DFT results

Calculations on In3BAs4 in Cm with DFT (r2SCAN) yield a unit-cell volume of 389.2 Å³ and a number of formula units Z of 2. With AM05, we obtain for ZnRbSbCl6 in P312 a unit-cell volume (9 atoms) of 286.7 Å³ and a volume per atom of 31.85 Å³. With DFT (PBEsol), we obtain for TiGe2O6 in C222 a unit-cell volume of 318.5 Å³, a number of formula units Z of 2 and a volume per atom of 17.69 Å³. With PET-OMat-S (machine-learned potential), we obtain for Ti5ZrC6 in P-3m1 a unit-cell volume of 128.4 Å³, a number of atoms in the cell of 12 and a volume per atom of 10.70 Å³.